PBEsol predicts that Ni7Pt (Fm-3m) has a unit cell volume (Z = 4) of 354.6 Å³. PBE gives hcp palladium a cell volume V (2 atoms) of 30.76 Å³.